Computed values

crystal  symmetry  functional  remark  result
ScKSe2  R3m, rhombohedral  PBEsol  -  conventional cell volume (hexagonal axes) 333.4 Å³; number of atoms in the cell 12
SrCaHg2  Fm-3m, cubic  r2SCAN  -  conventional cell volume 462.9 Å³; number of formula units Z 4
YZr4O9  P1, triclinic  r2SCAN  -  conventional cell volume 171.9 Å³; number of formula units Z 1; volume per atom 12.28 Å³
Li2NiRu3Si2  R3m, rhombohedral  r2SCAN  -  conventional cell volume (hexagonal axes, 24 atoms) 277.9 Å³; volume per atom 11.58 Å³
Y4AgZn  P4/mmm, tetragonal  PBEsol  -  conventional cell volume (Z = 1) 153.2 Å³; volume per atom 25.54 Å³
ScTiCu4In2  P4/mmm, tetragonal  PET-OMat-S (machine-learned potential)  -  conventional cell volume 133.5 Å³; number of atoms in the cell 8
orthorhombic NaTaO3  Pnma  PBEsol  -  conventional cell volume (Z = 4) 235.7 Å³
Rh4Pt6NiRu  P-1  r2SCAN  doubtful  conventional cell volume 172.0 Å³; number of atoms in the cell 12
K2TaNbO6  R3m, rhombohedral  PBEsol  -  conventional cell volume (hexagonal axes, 30 atoms) 382.1 Å³
CdHgTe2  P3m1, trigonal  PET-MAD-S 1.6 (machine-learned potential)  -  conventional cell volume 141.6 Å³; number of formula units Z 1
TiRhAl5  P4/mmm, tetragonal  HSE06  -  conventional cell volume (Z = 1) 111.4 Å³
YTeBr  Pmmn, orthorhombic  r²SCAN+D3(BJ)  -  conventional cell volume 208.5 Å³; number of atoms in the cell 6; volume per atom 34.76 Å³